Simulation summary

r2SCAN+rVV10 with HSE06 band edges run on tetragonal ordered CdTe₀.₂₅Se₀.₅S₀.₂₅ [I4̄2m, No. 121], Cd vacancy, in the growth environment that most promotes this defect finished: formation energy with Fermi level at valence band top (charge +4) = 2.28 eV, formation energy with Fermi level at valence band top (charge +3) = 1.76 eV, formation energy with Fermi level at valence band top (charge +2) = 1.54 eV, formation energy with Fermi level at valence band top (charge +1) = 2.35 eV, formation energy with Fermi level at valence band top (charge 0) = 2.19 eV, formation energy with Fermi level at valence band top (charge -1) = 2.72 eV
r2SCAN with spin–orbit coupling run on orthorhombic Ga4 O9 Sb2 [Pbam, No. 55] finished: valence spin splitting = 0.00 meV, valence spin splitting coefficient α = 0.00 eV Å, conduction spin splitting = 0.00 meV, conduction spin splitting coefficient α = 0.00 eV Å
r2SCAN shifted to the HSE06 gap with spin–orbit coupling run on tetragonal In2 Po1 S2 [I4₁md, No. 109] finished: calculated onset above band gap = 0.06 eV, onset of direct absorption at 10 per μm = 2.61 eV, direct absorption at 589 nm = 3.2 per μm, efficiency of an ideal solar cell 0.5 μm thick by direct absorption = 25.0 %
r2SCAN+rVV10 run on cubic ordered AlSb₀.₂₅As₀.₇₅ [P4̄3m, No. 215] finished: energy above hull = 30 meV/atom, cohesive energy = 3.85 eV/atom, density = 3.89 g/cm³, formation energy with spin-orbit coupling = -0.485 eV/atom
r2SCAN+rVV10 with HSE06 band edges run on Si₃N₄(101̄0) [P31c]/BaSrTi₂O₆(100) [I4mm] [perovskite (110)] stack finished: valence offset (film less substrate) = 1.48 eV, conduction offset (film less substrate) = 4.32 eV
r2SCAN with HSE06 band edges run on tetragonal ordered BeSn₀.₅Ge₀.₅P₂ [I4̄, No. 82], P vacancy finished: transition level above valence band (+1/0) = 0.58 eV, transition level below conduction band (+1/0) = 1.05 eV, transition level above valence band (0/-1) = 1.11 eV, transition level below conduction band (0/-1) = 0.52 eV
r2SCAN+rVV10 run on orthorhombic Cr1 Ir1 Te1 [Cmcm, No. 63] finished: states at Fermi level with spin-orbit coupling = 0.47 per eV per atom
DFT-r2SCAN run on MgZr4Rh5 [P4/mmm] finished: field gradient Vzz (Mg) = -0.10 ×10²¹ V/m², field gradient's asymmetry (Mg) = 0.00, quadrupole coupling size (Mg) = 0.463 MHz, highest NQR line (Mg) = 0.139 MHz